Calculated properties

BeY4I5 (C2/m)
functional: r2SCAN+rVV10
ε2^inter(3 eV): 3.7
ε2^inter(5 eV): 3.1

Cs2TlAgF6 (Fm-3m)
functional: r2SCAN+rVV10
net spin moment: 0.00 Bohr magnetons per atom

FeSi-type RuSi (P213), electrons
functional: r2SCAN + spin-orbit coupling
remark: The undoped crystal's own electrons and holes change the coefficient by 10 μV/K or more up to 10¹⁹ per cm³ at 300 K, up to 10²¹ at 600 K and up to 10²¹ at 900 K, and the second set's often at heavier doping and lower temperature too. Those values hang on the gap, and on giving electrons and holes the same relaxation time. HSE06 gives these bands a gap of 0.64 eV
S at carrier concentration 1e+18 cm⁻³ and T = 900 K: -36 uV/K
S at carrier concentration 1e+19 cm⁻³ and T = 900 K: -38 uV/K
S at carrier concentration 1e+20 cm⁻³ and T = 900 K: -58 uV/K
S at carrier concentration 1e+21 cm⁻³ and T = 900 K: -169 uV/K

PbGe2SeTe2 (I4/mmm)
functional: PET-OMat-S (machine-learned potential)
average volume per atom: 28.3 Å³/atom

Au2Pd4Nb (P1)
functional: r²SCAN
resistivity–mean free path product along the worst axis: 34.9 ×10⁻¹⁶ Ω m²

Cd2Na7(11-20) (P-3m1)
functional: r2SCAN+rVV10
surface energy: 0.33 J/m2

Mg2Ge (P-62m)
functional: HSE06
theoretical Eg: 0.00 eV
observed: Mg2Ge (Fm-3m): band gap 0.53 eV (300 K, indirect)

Ir5Cr3 (I4/mmm)
functional: r²SCAN
average Bader charge of Cr: 1.00 e
average Bader charge of Ir: -0.60 e

rock-salt MnO (Fm-3m)
functional: r2SCAN+U and HSE06
ν of the strongest IR band: 256 cm⁻¹
intensity of the strongest IR band: 1375 km/mol
combined IR intensity of all vibrational modes: 1375 km/mol
highest longitudinal-optic (LO) polar mode frequency: 543 cm⁻¹
observed: zone-centre LO phonon 552 cm⁻¹ (rocksalt, 298 K, IR reflectance)

Pt2PdAgO6 (Cmmm)
functional: r²SCAN
B0: 207 GPa

IrV3O9 (C2/c), N on O's site, site 8f at 0.1 0.39 0.91, in the growth that favours it most
functional: r2SCAN with HSE06 band edges
defect formation energy E^f for a mid-gap Fermi level: 3.30 eV

BiTl3I4Br2 (C2)
functional: r2SCAN+rVV10
theoretical Eg: 2.28 eV

β-Mg24Y5(211), top layer Mg, then 4 Mg and, on the other side, top layer Mg, then 2 Mg and 2 Mg
functional: r²SCAN
mean surface energy γ: 0.91 J/m2
mean direction-averaged surface stress (tensile positive): 0.6 N/m

MoTaAgO6 (P-31c)
functional: HSE06
theoretical minimum direct band gap: 2.26 eV
theoretical band gap in the presence of spin-orbit coupling: 2.05 eV
theoretical lowest direct bandgap including spin-orbit interaction: 2.23 eV

Hg5AgPd6 (P2/m)
functional: r2SCAN+rVV10
B0: 142 GPa

HgMg3S3Se (Cm)
functional: LDA
direction-averaged hole mass mh (harmonic mean): 0.935 m₀

La2BiO2(103)/TbPO4(110) interface
functional: r2SCAN+rVV10 with HSE06 band edges
remark: this method failed a lab check: a barrier's change between two metals on one substrate; 4f levels left out
barrier height ΦBn: 2.83 eV
barrier height ΦBp: 5.07 eV

CaTa2O21P6 (C2/m), N-on-O substitution, 8j, frac. coords. 0.09 0.38 0.97
functional: r2SCAN with HSE06 band edges
zero-phonon line for electron capture in charge state 0: 3.00 eV
avg. phonon energy (e⁻ capture at q = 0): 82 meV

Li5Br4Cl (P3m1)
functional: HSE06
theoretical minimum direct band gap: 6.10 eV
theoretical band gap in the presence of spin-orbit coupling: 5.92 eV
theoretical lowest direct bandgap including spin-orbit interaction: 5.92 eV

MgTlF5 (C2/c)
functional: r2SCAN shifted to the HSE06 gap
optical absorption edge at 1 μm⁻¹ (direct transitions only): 5.56 eV
theoretical blueshift of the absorption onset from the bandgap: 0.32 eV
optical absorption edge at 10 μm⁻¹ (direct transitions only): 6.03 eV
optical absorption coefficient for vertical transitions at a wavelength of 589 nm: 0.00 per μm
maximum theoretical PV efficiency for a 0.5-micrometer-thick absorber (direct absorption only): 0.0 %

GeO (germanium monoxide) (Imm2)
functional: r2SCAN+rVV10
band gap pressure coefficient: -315 meV/GPa
theoretical hydrostatic deformation potential of the gap (dE_g/dlnV): 2.67 eV
theoretical hydrostatic deformation potential of the lowest direct gap (dE/d ln V): 2.78 eV
bulk modulus −V(∂P/∂V): 8.5 GPa

Tl2KF7 (Cmmm)
functional: r²SCAN
electron effective mass: 0.45 m₀

HgBiAs (P3m1), (11-20) surface, 8.2 Å film
functional: r²SCAN
CBM depth below vacuum: 3.65 eV

AlAu2Sc3 (P4/mmm)
functional: r²SCAN
N(EF) with SOC: 0.51 per eV per atom